Simulation summary

According to DFT-PBEsol, Ge2Si3 in No. 74 (under biaxial strain of +2% in the (010) plane, other dimensions fixed) has a hole effective mass (harmonic mean over directions) of 0.139 m₀, a ΔE vs. the undeformed cell of 10.26 meV per atom and an average of the two in-plane principal stresses (tension taken as positive) of 3.841 GPa.
According to r2SCAN+rVV10, NaHoSe2 in R-3m has an electron effective mass m* of 0.49 m₀.
According to DFT-r2SCAN, PuP5 in No. 11 has a Pu-site μ_spin magnitude (incl. SOC) of 4.63 μB.
According to DFT-r2SCAN, La2ZnSi2 in P4/mbm has a volume of 24.2 Å³ per atom.
At the r2SCAN+rVV10 level, CH5MnO4P in No. 62 shows a magnetic moment per atom of 0.00 μB per atom.
According to DFT-r2SCAN, YWB4 in No. 55 has a F_vib(50 K) of 88 meV per atom, a F_vib(100 K) of 87 meV per atom, a F_vib(200 K) of 81 meV per atom, a F_vib(298 K) of 70 meV per atom, a F_vib(600 K) of 3 meV per atom and a F_vib(1000 K) of -137 meV per atom.
According to r2SCAN shifted to the HSE06 gap, CaBi2F8 in No. 12 has a n∞ of 1.74, an ε∞ of 3.03, a real part of the complex refractive index at 589 nm of 1.77, a zero-frequency electronic birefringence Δn(0) of 0.044, a refractive-index anisotropy at 589 nm of 0.044 and an Abbe number of 44.
At the DFT-PBEsol level, Sr2CaSe in No. 129 shows an enthalpy of formation of -0.97 eV per atom.
According to DFT-r2SCAN, HfZrZn in No. 69 has a ⟨q_Bader⟩(Hf) of 0.42 e, a ⟨q_Bader⟩(Zr) of 0.79 e and a ⟨q_Bader⟩(Zn) of -1.21 e.
At the DFT-PBEsol level, rock salt sodium chloride in No. 225 (under biaxial strain of +0.8% in the (110) plane) shows a ΔE vs. the undeformed cell of 0.420 meV per atom and an average of the two in-plane principal stresses (tension taken as positive) of 0.385 GPa.
At the EAM (force field) level, TiAl7 in Fm-3m (remark: without LO-TO splitting) shows a highest Γ-point phonon frequency of 397 cm^-1.
At the DFT-r2SCAN level, Fe5Co3 in No. 139 shows an interband imaginary permittivity ε″ at 3 eV of 17 and an interband imaginary permittivity ε″ at 5 eV of 5.2.
According to DFT-HSE06, PbSn4SeTe4 in No. 139 has a volume of 31.6 Å³ per atom.
According to DFT-HSE06, Fe2Ni3Cu(110) surface in No. 123 (5.3 Å thick) has a WF of 4.39 eV.
At the r2SCAN+rVV10 level, 1L-MoSSe (S side down) contacted by Sn (100) shows a rigid work of separation of 0.437 J m⁻², a height of the monolayer above the substrate surface of 3.21 Å, a contact work function of 4.22 eV and a shift of the vacuum level caused by the 2D overlayer of -0.150 eV.
At the BEEF-vdW level, SnSi4C in No. 156 shows an enthalpy of formation of 0.29 eV per atom.
According to DFT-HSE06, Sc2O3 (scandium oxide) in No. 167 has an ε∞ of 4.04, a refractive index (RI) of 2.01, a double refraction of 0.061, an optical reflectivity at photon energies below Eg of 0.113 and an electronic polarizability of 7.02 Å³ per formula unit. Measurements on Sc2O3 (Ia-3) find an electronic permittivity of 4 (square of refractive index). Measurements on Sc2O3 (cubic, Ia-3) find a refractive index of 1.964.
At the r2SCAN+rVV10 level, Li3PaNp2Te6 in No. 12 shows a Bader volume averaged over Li sites of 4.3 Å³, a Bader volume averaged over Pa sites of 24.0 Å³, a Bader volume averaged over Np sites of 23.8 Å³ and a Bader volume averaged over Te sites of 44.9 Å³.
At the DFT-r2SCAN level, the (001) surface of Y6P2TeSe3 in C2/m (ending in Y over Se) shows a WF of 3.27 eV.
At the r2SCAN+rVV10 level, CuMo6Se6 in C2/m shows a volume-normalised absorption cross-section of a small spherical particle in water over 400–700 nm of 6.0 μm²/μm³ and a volume-normalised absorption cross-section of a small spherical particle in water over 700–1350 nm of 1.7 μm²/μm³.
According to r2SCAN+rVV10, PdTaF6 in No. 12 has a valence-band separation Ev1 − Ev2 within the VBM spin channel of 0.42 eV.
According to HSE06+D3(BJ), In2HfN2 in No. 166 has a lowest optical phonon frequency at Γ (imaginary shown as negative) of 25.60 cm^-1.
According to DFT-r2SCAN, La2ZnPdO6 in P21/c has a VB1–VB2 splitting of 0.00 eV.
At the r2SCAN+rVV10 level, PtC8H12S4 in No. 2 shows a stiffness coefficient c45 of -1.7 GPa, a stiffness coefficient c46 of -4.8 GPa and a stiffness coefficient c56 of 2.5 GPa.
At the DFT-r2SCAN level, Ba3MgGeN4 in No. 52 (temperature: 300 K) shows a third-order anharmonic force in classically sampled thermal configurations as a percent of the harmonic force of 17, a percent 4-phonon contribution to τ⁻¹ of heat-carrying phonons of 5 and a percentage contribution of tunneling to thermal conductivity of 14.
At the r2SCAN+rVV10 with HSE06 band edges level, a film of RuAl (110) on trigonal Pr2O3 (0001) (remark: this method failed a lab check: a barrier's change between two metals on one substrate; 4f levels left out) shows an electron injection barrier of 1.73 eV and a hole injection barrier of 3.46 eV.
At the HSE06 + SOC level, electron transport in GeSi3O8 in No. 154 shows a Seebeck coefficient (1e+18 cm⁻³ doping, 600 K) of -502 μV K⁻¹, a Seebeck coefficient (1e+19 cm⁻³ doping, 600 K) of -306 μV K⁻¹ and a Seebeck coefficient (1e+20 cm⁻³ doping, 600 K) of -131 μV K⁻¹.
At the DFT-r2SCAN level, Mn3Pb in No. 63 (remark: doubtful; without LO-TO splitting) shows a highest Γ-point phonon frequency of 209 cm^-1.
According to r2SCAN+U, NiTeO4 in No. 14 has a stiffness coefficient c46 of -45.9 GPa.
At the r2SCAN+rVV10 level, the YPd3 (110)/InGaAs2 (100) [zincblende (110)] interface (remark: this method failed a lab check: work of separation) shows a work of separation of 2.31 J m⁻².
At the DFT-r2SCAN level, recoil-free γ-ray resonance absorption by iridium-193 in NbWIr2 in No. 47 shows an Ir isomer shift δ (vs. Ir metal) of 0.92 mm/s.
At the DFT-r2SCAN level, Ti3Co4In in R-3m shows an electric field gradient Vzz at In of 3.02 ×10²¹ V/m², an EFG asymmetry parameter η at the In site of 0.00, a magnitude of CQ(In) of 56.3 MHz and a highest-frequency In NQR line of 9.38 MHz.